Computed values

Task: estimate the PET-OMAD-S (machine-learned potential) result for monoclinic HfTiGe2Si2 (C2, monoclinic).
Answer: lowest optical phonon at the zone centre (negative if imaginary) 115.6 cm⁻¹

Task: estimate the DFT-PBEsol result for chalcopyrite CuBS2 (+3% biaxial strain in the (110) plane).
Answer: lowest optical phonon at the zone centre (negative if imaginary) 96.73 cm⁻¹, mean electronic relative permittivity 8.675 and long-wavelength refractive index (mean over directions) 2.945

Task: estimate the DFT (r2SCAN) result for orthorhombic Sc2AlN3 (Pmmn, orthorhombic).
Answer: lowest optical phonon at the zone centre (negative if imaginary) -84.88 cm⁻¹

Q: What does DFT-PBEsol give for tetragonal Hf3Ni4 (I4/mmm, tetragonal)?
A: The lowest optical phonon at the zone centre (negative if imaginary) is 55.45 cm⁻¹.

Q: What does DFT (r2SCAN) give for rhombohedral BaSrAsI (R3m, rhombohedral) (+1.6% biaxial strain in the (11-20) plane)?
A: The lowest optical phonon at the zone centre (negative if imaginary) is 47.97 cm⁻¹.

Q: What does DFT-PBEsol give for rhombohedral ordered HfGa0.5Al1.5 (R-3m, rhombohedral)?
A: The lowest optical phonon at the zone centre (negative if imaginary) is 103.8 cm⁻¹, the resistivity from phonons at 300 K (in the basal plane) is 32.84 μΩ cm, the resistivity from phonons at 300 K (along c) is 26.74 μΩ cm, the electron-phonon coupling constant λ is 0.141 and the electrons' mean free path at 300 K is 13.74 nm.

Task: estimate the DFT-PBEsol result for orthorhombic La3GaO6 (Cmc2_1, orthorhombic) (at 12 GPa).
Answer: lowest optical phonon at the zone centre (negative if imaginary) 63.99 cm⁻¹, mean electronic relative permittivity 4.484 and long-wavelength refractive index (mean over directions) 2.118

Task: estimate the DFT (r2SCAN) result for cubic Au3Rh (Pm-3m, cubic).
Answer: lowest optical phonon at the zone centre (negative if imaginary) 92.46 cm⁻¹

Q: What does DFT-PBEsol give for trigonal Sc2GaAlN4 (P3m1, trigonal)?
A: The lowest optical phonon at the zone centre (negative if imaginary) is 101.8 cm⁻¹, the mean electronic relative permittivity is 6.205, the long-wavelength refractive index (mean over directions) is 2.491 and the birefringence (extraordinary less ordinary index) is 0.002.

Q: What does DFT (r2SCAN) give for orthorhombic RuFeO3 (Amm2, orthorhombic) (remark: not the ground state; doubtful)?
A: The lowest optical phonon at the zone centre (negative if imaginary) is -135.6 cm⁻¹.

Q: What does r2SCAN+D3(BJ) give for In3GaSe2S2 (R3m) (-1.5% uniaxial strain along [11-20])?
A: The lowest optical phonon at the zone centre (negative if imaginary) is 18.22 cm⁻¹.

Q: What does DFT-PBEsol give for LaRu2In2C (P4/mmm)?
A: The lowest optical phonon at the zone centre (negative if imaginary) is 59.95 cm⁻¹.

Q: What does DFT-PBEsol give for tetragonal TaHfW3 (I4mm, tetragonal)?
A: The lowest optical phonon at the zone centre (negative if imaginary) is 86.79 cm⁻¹, the resistivity from phonons at 300 K (in the basal plane) is 8.560 μΩ cm, the resistivity from phonons at 300 K (along c) is 15.92 μΩ cm, the electron-phonon coupling constant λ is 0.451 and the electrons' mean free path at 300 K is 8.209 nm.

Q: What does DFT (r2SCAN) give for tetragonal LuAgOSe (P4/nmm, tetragonal)?
A: The lowest optical phonon at the zone centre (negative if imaginary) is 31.10 cm⁻¹.

Q: What does MACE-MPA-0 (machine-learned potential) give for RbLiCdO2 (P3m1)?
A: The lowest optical phonon at the zone centre (negative if imaginary) is 66.24 cm⁻¹.

Task: estimate the DFT-PBEsol result for Ti2PtNiGe2 (R3m).
Answer: lowest optical phonon at the zone centre (negative if imaginary) 109.5 cm⁻¹

Q: What does PET-OMAD-S (machine-learned potential) give for orthorhombic SrYPtGa (Amm2, orthorhombic)?
A: The lowest optical phonon at the zone centre (negative if imaginary) is 81.65 cm⁻¹.

Task: estimate the hybrid DFT (HSE06) result for Ag2HgSiS3Te (Cm).
Answer: lowest optical phonon at the zone centre (negative if imaginary) 20.36 cm⁻¹

Task: estimate the DFT (r2SCAN) result for EuAg2Zn2 (I4/mmm).
Answer: lowest optical phonon at the zone centre (negative if imaginary) 78.71 cm⁻¹

Task: estimate the DFT (LDA) result for cubic MgLu3O (Pm-3m, cubic).
Answer: lowest optical phonon at the zone centre (negative if imaginary) 99.53 cm⁻¹

Task: estimate the BEEF-vdW result for hexagonal KGaGe (P6_3/mmc, hexagonal) (on the lattice of KGaSi).
Answer: lowest optical phonon at the zone centre (negative if imaginary) 15.64 cm⁻¹

Q: What does DFT (r2SCAN) give for TaIrSi (F-43m) (-1.5% uniaxial strain along [111])?
A: The lowest optical phonon at the zone centre (negative if imaginary) is 201.7 cm⁻¹.

Task: estimate the vdW-DF-cx result for cubic copper(I) tetrathiophosphate (P-43m, cubic).
Answer: lowest optical phonon at the zone centre (negative if imaginary) 50.53 cm⁻¹

Q: What does DFT-PBEsol give for cubic In4BiSb3 (P-43m, cubic) (+2.4% uniaxial strain along [001])?
A: The lowest optical phonon at the zone centre (negative if imaginary) is 29.65 cm⁻¹.

Task: estimate the PET-OMat-S (machine-learned potential) result for quaternary Heusler MnCoNiSn.
Answer: lowest optical phonon at the zone centre (negative if imaginary) 166.5 cm⁻¹

Task: estimate the DFT-PBEsol result for MgSc2In (P4/mmm).
Answer: lowest optical phonon at the zone centre (negative if imaginary) 136.6 cm⁻¹, resistivity from phonons at 300 K (in the basal plane) 24.58 μΩ cm, resistivity from phonons at 300 K (along c) 33.26 μΩ cm, electron-phonon coupling constant λ 0.180 and electrons' mean free path at 300 K 6.934 nm

Q: What does CHGNet 0.3.0 (machine-learned potential) give for D022 VNi3 (I4/mmm) (+1.6% uniaxial strain along [001], other dimensions held)?
A: The lowest optical phonon at the zone centre (negative if imaginary) is 123.3 cm⁻¹.

Task: estimate the DFT (LDA) result for hexagonal CaNi3Al2 (P6/mmm, hexagonal).
Answer: lowest optical phonon at the zone centre (negative if imaginary) -35.66 cm⁻¹

Task: estimate the HSEsol result for orthorhombic Pd2B (Pnnm, orthorhombic) (+2% uniaxial strain along [001], other dimensions held).
Answer: lowest optical phonon at the zone centre (negative if imaginary) 97.55 cm⁻¹

Q: What does DFT (r2SCAN) give for Ca5NbO6 (C2/m)?
A: The lowest optical phonon at the zone centre (negative if imaginary) is 119.7 cm⁻¹.

Task: estimate the hybrid DFT (HSE06) result for tetragonal ordered CaSe0.8Te0.2 (I4/m, tetragonal).
Answer: lowest optical phonon at the zone centre (negative if imaginary) 77.56 cm⁻¹

Task: estimate the hybrid DFT (HSE06) result for monoclinic CrW2 (C2/m, monoclinic).
Answer: lowest optical phonon at the zone centre (negative if imaginary) 130.0 cm⁻¹